CdCoCl$_{4}$ [C2/m] by r2SCAN+U+rVV10 → unit cell volume 273.8 Å³, number of atoms in the cell 12, volume per atom 22.82 Å³
Sc$_{3}$Ag$_{3}$VS$_{8}$ [R-3m] by PET-OMat-S (machine-learned potential) → unit cell volume (hexagonal axes) 912.9 Å³, number of formula units Z 3